{"compound": "Y6Ga2Al", "space_group": "P-62m", "system": "(10-10) surface, 13.5 Å film", "method": "DFT (LDA)", "remark": "doubtful: it includes the strain energy of another functional's geometry", "surface energy γ [J/m^2]": 1.08}
{"compound": "Sn2Ta", "space_group": "P6_222, #180", "system": "(11-20) face, slab thickness = 11.6 Å", "method": "DFT-PBEsol", "surface energy γ [J/m^2]": 1.34}
{"compound": "Ta3Sc2Ge4", "space_group": "Pnma, #62", "system": "(121) face", "method": "DFT (r2SCAN)", "surface energy γ [J/m^2]": 1.88}
{"compound": "Al2GaTi", "space_group": "P4/mmm, #123", "system": "(212) face", "method": "DFT (r2SCAN)", "surface energy γ [J/m^2]": 1.19}
{"compound": "lanthanum tantalum oxynitride", "space_group": "I2_12_12_1, #24", "system": "(100) face", "method": "r2SCAN+rVV10", "surface energy γ [J/m^2]": 1.72}
{"compound": "Bi2Sr2Se5", "space_group": "P-3m1, #164", "system": "(0001) face, Se-terminated, with Bi beneath", "method": "r2SCAN+rVV10", "surface energy γ [J/m^2]": 0.15}
{"compound": "Bi2Ca", "space_group": "Cmcm, #63", "system": "(010) face, Bi-terminated, with Ca beneath", "method": "r2SCAN+rVV10", "surface energy γ [J/m^2]": 0.54}
{"compound": "half-Heusler NiYSb", "system": "(100) face, non-spin-polarized", "method": "r2SCAN+rVV10", "surface energy γ [J/m^2]": 1.50}
{"compound": "AlCdSbTe", "space_group": "R3m, #160", "system": "(11-20) face", "method": "r2SCAN+rVV10", "surface energy γ [J/m^2]": 0.53}
{"compound": "Ga6Pd4Sr", "space_group": "P-6m2, #187", "system": "(30-31) face", "method": "DFT (r2SCAN)", "surface energy γ [J/m^2]": 1.03}
{"compound": "cesium silver bismuth bromide double perovskite", "system": "(110) face", "method": "r2SCAN+rVV10", "surface energy γ [J/m^2]": 0.26}
{"compound": "gallium niobate", "space_group": "Pnc2, #30", "system": "(010) face, slab thickness = 4.7 Å", "method": "DFT-PBEsol", "surface energy γ [J/m^2]": 1.02}
{"compound": "ZrPtGa", "space_group": "P-62c", "system": "(11-22) surface", "method": "DFT (r2SCAN)", "surface energy γ [J/m^2]": 1.71}
{"compound": "cadmium germanium phosphide chalcopyrite", "system": "(100) face", "method": "r2SCAN+rVV10", "surface energy γ [J/m^2]": 0.96}
{"compound": "Ti3N", "space_group": "R-3c, #167", "system": "(0001) face, terminated by a half-occupied layer of N, with 3 Ti beneath", "method": "DFT (r2SCAN)", "surface energy γ [J/m^2]": 2.69}
{"compound": "SrF2", "space_group": "Pnma", "system": "(111) surface", "method": "DFT (r2SCAN)", "surface energy γ [J/m^2]": 0.67, "lab value": "SrF2 (Fm-3m): surface energy 0.42 J/m² (single crystal, (111) face, cleavage)"}